{"formula": "H2 K1 Rb1", "sg": "R3m", "xc": "r2SCAN meta-GGA", "conventional cell volume (hexagonal axes) [Å³]": 294.2, "number of formula units Z": 3, "volume per atom [Å³]": 24.52}
{"formula": "Se", "sg": "Pm-3m", "xc": "PET-MAD-S 1.6 (machine-learned potential)", "cell volume V [Å³]": 22.32, "number of atoms in the cell": 1}
{"formula": "Ge4 Pt1 Rh3 Sr2", "sg": "P-4m2", "xc": "r2SCAN meta-GGA", "volume of the unit cell [Å³]": 189.0, "number of atoms in the cell": 10}
{"formula": "Ge1 O4 Zr1", "sg": "Cmmm", "xc": "DFT-LDA", "volume of the unit cell [Å³]": 129.8, "number of formula units Z": 2, "volume per atom [Å³]": 10.82}
{"formula": "BiBO3", "sg": "R-3c", "xc": "HSE06 hybrid DFT", "volume of the conventional unit cell (hexagonal axes, Z = 6) [Å³]": 390.6, "volume per atom [Å³]": 13.02}
{"formula": "Co1 La2 Ni7 Zn2", "sg": "P-6m2", "xc": "PET-OMat-S (machine-learned potential)", "cell volume V [Å³]": 178.1, "number of atoms in the cell": 12}
{"formula": "Cl5 N1 Na2 O1 Ru1", "sg": "Pmn2_1", "xc": "r2SCAN meta-GGA", "unit cell volume (20 atoms) [Å³]": 449.6}
{"formula": "Br1 Cl1 I10 Mn4", "sg": "Imm2", "xc": "r2SCAN+rVV10", "unit cell volume [Å³]": 1069, "number of atoms in the cell": 32, "volume per atom [Å³]": 33.40}